Computed values

Calculations on Rb2Au3Te3 (No. 189) with PBEsol with the coupling to phonons yield a Sommerfeld coefficient γ of 4.22 mJ/(mol K²).

With PBEsol with the coupling to phonons, we obtain for La2YbTh (P4/mmm) a Sommerfeld coefficient γ of 25.70 mJ/(mol K²).

Calculations on MoGaB (No. 63) with PBEsol with the coupling to phonons yield a Sommerfeld coefficient γ of 2.06 mJ/(mol K²).

With PBEsol with the coupling to phonons, we obtain for NaCaC2 (No. 44) a Sommerfeld coefficient γ of 2.76 mJ/(mol K²).

With PBEsol with the coupling to phonons, we obtain for TaV2Os (No. 225) a Sommerfeld coefficient γ of 4.90 mJ/(mol K²).

With PBEsol with the coupling to phonons, we obtain for HgPb2 (No. 139) a Sommerfeld coefficient γ of 6.03 mJ/(mol K²).

With PBEsol with the coupling to phonons, we obtain for CrB-type HfAl (No. 63) a Sommerfeld coefficient γ of 3.73 mJ/(mol K²).

With PBEsol with the coupling to phonons, we obtain for Sc3TlB (No. 221) a Sommerfeld coefficient γ of 20.47 mJ/(mol K²).